Computed values

formula, space group, system, theory, core-level binding energy shift [eV], initial-state component of the XPS chemical shift [eV], BE shift due to core-hole screening [eV]
Na3Nd2PaTe6, C2/m, "Nd 3d core level, reference: fcc neodymium, in space group 225", DFT-r2SCAN, 1.43, 1.39, 0.03